DFT results

With r²SCAN, we obtain for Na3AlS3 in P21/c an elastic constant C44 of 13.4 GPa, an elastic constant C55 of 15.9 GPa, an elastic constant C66 of 9.3 GPa, an elastic constant C15 of -1.2 GPa, an elastic constant C25 of 7.9 GPa and an elastic constant C35 of 0.2 GPa. With r²SCAN, we obtain for Sm3RuO7 in Amm2 an elastic constant C44 of 82.2 GPa, an elastic constant C55 of 61.9 GPa and an elastic constant C66 of 99.9 GPa. Calculations on Sc3Fe2Si3 in Cmcm with r²SCAN yield an elastic constant C11 of 221 GPa, an elastic constant C12 of 76.9 GPa, an elastic constant C13 of 45.2 GPa, an elastic constant C22 of 194 GPa, an elastic constant C23 of 47.4 GPa and an elastic constant C33 of 233 GPa. With r²SCAN, we obtain for Sr2Zn5Si3 in P4mm an elastic constant C11 of 132 GPa, an elastic constant C12 of 34.6 GPa, an elastic constant C13 of 39.1 GPa, an elastic constant C33 of 138 GPa, an elastic constant C44 of 56.8 GPa and an elastic constant C66 of 41.9 GPa. Calculations on Cu₂ZnSiTeSe₃ in No. 8 with r²SCAN yield an elastic constant C11 of 117 GPa, an elastic constant C12 of 32.5 GPa, an elastic constant C13 of 54.3 GPa, an elastic constant C22 of 110 GPa, an elastic constant C23 of 54.6 GPa and an elastic constant C33 of 91.9 GPa. With r²SCAN, we obtain for EuSi2O2N2 in P1 an elastic constant C11 of 267 GPa, an elastic constant C12 of 77.8 GPa, an elastic constant C13 of 53.8 GPa, an elastic constant C22 of 187 GPa, an elastic constant C23 of 57.5 GPa and an elastic constant C33 of 239 GPa. Calculations on La₃ScO₆ in No. 36 with r²SCAN yield an elastic constant C44 of 37.9 GPa, an elastic constant C55 of 38.7 GPa and an elastic constant C66 of 37.4 GPa. With r²SCAN, we obtain for Sc₂Zr₃Fe₂ in No. 12 an elastic constant C11 of 117 GPa, an elastic constant C12 of 61.4 GPa, an elastic constant C13 of 72.5 GPa, an elastic constant C22 of 139 GPa, an elastic constant C23 of 63.8 GPa and an elastic constant C33 of 127 GPa. Calculations on Cu₂HfTe₃ in No. 12 with r²SCAN yield an elastic constant C11 of 91.1 GPa, an elastic constant C12 of 25.5 GPa, an elastic constant C13 of 23.5 GPa, an elastic constant C22 of 98.7 GPa, an elastic constant C23 of 29.8 GPa and an elastic constant C33 of 79.0 GPa. Calculations on Nb₆WRh in No. 139 with r²SCAN yield an elastic constant C11 of 302 GPa, an elastic constant C12 of 179 GPa, an elastic constant C13 of 144 GPa, an elastic constant C33 of 320 GPa, an elastic constant C44 of 70.6 GPa and an elastic constant C66 of 85.4 GPa. Calculations on ReTe₂ in No. 2 with r2SCAN+rVV10 yield an elastic constant C44 of 11.6 GPa, an elastic constant C55 of 12.4 GPa, an elastic constant C66 of 63.9 GPa, an elastic constant C14 of -0.3 GPa, an elastic constant C15 of 0.8 GPa and an elastic constant C16 of 2.7 GPa. With r²SCAN, we obtain for CaZn in No. 63 an elastic constant C11 of 39.6 GPa, an elastic constant C12 of 29.5 GPa, an elastic constant C13 of 28.2 GPa, an elastic constant C22 of 44.7 GPa, an elastic constant C23 of 28.7 GPa and an elastic constant C33 of 60.6 GPa.